DFT results

* monoclinic MnCrVSe4 in No. 8: DFT-HSE06 theoretical gap of one spin 1.83 eV
* Zr4NbGa3 in I4/mcm: DFT-r2SCAN volume 19.3 Å³/atom
* calcium ferrite-type MgAl2O4 in No. 62, 300 K: DFT-r2SCAN median free path (heat carriers) 11 nm, median speed (heat carriers) 4.9 km/s, median lifetime (heat carriers) 2.3 ps
* MnRuO4 in I41md, at 300 K: r2SCAN+U frequency below which heat is carried in 100 nm grains (50%) 134 cm-1, frequency below which heat is carried in 100 nm grains (90%) 271 cm-1